DFT results

r²SCAN, from the Fermi surface run on NaY₂SeS₂ [P6₃/mmc] finished: directionally averaged Drude plasma energy = 2.80 eV
r²SCAN, from the Fermi surface run on HfNi2 [I4/mmm] finished: directionally averaged Drude plasma energy = 4.68 eV
r²SCAN+rVV10, from the Fermi surface run on Li2Sr3Ge3 [Cmcm] finished: directionally averaged Drude plasma energy = 2.27 eV
r²SCAN+rVV10, from the Fermi surface run on Bi₁₇As₂ [C2/m] finished: directionally averaged Drude plasma energy = 2.86 eV
r²SCAN, from the Fermi surface run on Ir₂InB₂ [Cmmm] finished: directionally averaged Drude plasma energy = 5.72 eV
r²SCAN+rVV10, from the Fermi surface run on LiZrS₂ [R3̄m] finished: directionally averaged Drude plasma energy = 4.34 eV
r²SCAN+rVV10, from the Fermi surface run on HfPtSb [F4̄3m] finished: directionally averaged Drude plasma energy = 4.07 eV
r²SCAN+rVV10, from the Fermi surface run on PtSe₄ [P2₁/c] finished: directionally averaged Drude plasma energy = 1.61 eV
r²SCAN, from the Fermi surface run on NaNi₄O₈ [C2/m] finished: directionally averaged Drude plasma energy = 1.40 eV
r²SCAN, from the Fermi surface run on Zr₂ZnN [P6₃/mmc] finished: directionally averaged Drude plasma energy = 3.76 eV
r²SCAN+rVV10, from the Fermi surface run on NaW3Te3 [C2/m] finished: directionally averaged Drude plasma energy = 1.75 eV
r²SCAN, from the Fermi surface run on Fe₄Co₄Al₅Si₃ [P4̄3m] finished: directionally averaged Drude plasma energy = 3.74 eV
r²SCAN, from the Fermi surface run on K5BaNb6O18 [P-3m1] finished: directionally averaged Drude plasma energy = 2.19 eV
r²SCAN, from the Fermi surface run on HfTa₃C₂ [P3̄m1] finished: directionally averaged Drude plasma energy = 3.03 eV